compound	symmetry	system	functional	calculated VBM–CBM gap [eV]
SnK2Si6O15	P-1, no. 2	-	DFT-HSE06	6.31
Be3Zn4MgTe8	P-4, no. 81	-	DFT-r2SCAN	2.40
BaPd2SbAs	I4/mmm	-	DFT-HSE06	0.00
RuPt	P4/nmm	-	DFT-HSE06	0.00
sodium metaphosphate	C2/c, no. 15	-	DFT-HSE06	6.99
Ga4CoV5	P4/m, no. 83	-	DFT-r2SCAN	0.00
MgSi0.375Ge0.625P2	I-42d, no. 122	random solid solution	DFT-HSE06	2.05
Cs2Te2	Pbam	-	DFT-r2SCAN	1.32